DFT results

[r2SCAN and HSE06] Cu3In2(PO4)4 in P21/c, #14: high-frequency dielectric constant ε∞ = 3.04, phonon contribution to the static permittivity = 4.16, n = 1.74, Δn = 0.057, reflectivity below the band gap = 0.074, electronic dipole polarizability = 28.7 Å³ per formula unit
[DFT-r2SCAN] LaZnAsO in R-3m, #166: high-frequency dielectric constant ε∞ = 8.45, phonon contribution to the static permittivity = 11.7, n = 2.91, Δn = 0.189, reflectivity below the band gap = 0.238, electronic dipole polarizability = 13.3 Å³ per formula unit
[DFT-HSE06] barium aluminum oxide BaAl4O7 in Pmn21, #31: high-frequency dielectric constant ε∞ = 2.72, n = 1.65, Δn = 0.010, reflectivity below the band gap = 0.060, electronic dipole polarizability = 14.1 Å³ per formula unit
[r2SCAN and r2SCAN+rVV10] perovskite BaZrS3 in Pnma: high-frequency dielectric constant ε∞ = 8.26, phonon contribution to the static permittivity = 53.3, n = 2.87, Δn = 0.023, reflectivity below the band gap = 0.234, electronic dipole polarizability = 21.0 Å³ per formula unit
[DFT-r2SCAN] indium fluoride InF3 in Pm-3m, #221: high-frequency dielectric constant ε∞ = 2.02, phonon contribution to the static permittivity = 3.40, n = 1.42, Δn = 0.000, reflectivity below the band gap = 0.030, electronic dipole polarizability = 4.29 Å³ per formula unit; vs expt.: InF3 (R-3c): refractive index = 1.453 (at 589 nm, only one index listed)
[r2SCAN+U and HSE06] NiSn3(PO4)4 in Pm, #6 (remark: has imaginary modes): high-frequency dielectric constant ε∞ = 3.19, n = 1.78, Δn = 0.045, reflectivity below the band gap = 0.079, electronic dipole polarizability = 30.3 Å³ per formula unit, highest polar LO phonon frequency = 1280 cm-1
[DFT-HSE06] gadolinium hafnium oxide Gd4Hf3O12 in P-1, #2: high-frequency dielectric constant ε∞ = 4.00, n = 2.00, Δn = 0.030, reflectivity below the band gap = 0.111, electronic dipole polarizability = 30.5 Å³ per formula unit
[DFT-HSE06] Sr2Mn2O5 in Pbam: high-frequency dielectric constant ε∞ = 4.88, n = 2.21, Δn = 0.044, reflectivity below the band gap = 0.142, electronic dipole polarizability = 15.3 Å³ per formula unit